- Ti5Ga4 in P63/mcm, (0001) surface, ending in Ti2Ga over Ti3Ga3 and, on the other side, ending in Ti3Ga3 over Ti2Ga: r²SCAN mean surface excess energy per unit area 1.88 J/m^2, mean tensile surface stress τ (in-plane average) 1.5 N/m
- (111) RuRhZnSn surface in F-43m, half a layer of Rh termination above Zn and, on the other side, half a layer of Rh termination above Sn: r²SCAN mean surface excess energy per unit area 2.04 J/m^2, mean tensile surface stress τ (in-plane average) 2.2 N/m
- (0001) YAuGe surface in P63mc, Au termination above Ge and, on the other side, Y termination above Ge: r²SCAN mean surface excess energy per unit area 1.39 J/m^2, mean tensile surface stress τ (in-plane average) 0.8 N/m
- (011) Y4Rh3Zn surface in Pmmm, Rh (out of YRh) termination above YZn and, on the other side, Y (out of YRh) termination above YRh and YRh: r²SCAN mean surface excess energy per unit area 1.48 J/m^2, mean tensile surface stress τ (in-plane average) 0.5 N/m